Ca$_{3}$Mn$_{2}$O$_{7}$ (Cmc2$_{1}$, no. 36); r2SCAN+U; energy above the hull (EAH): 5 meV/atom; volumetric mass density: 4.28 g/cm^3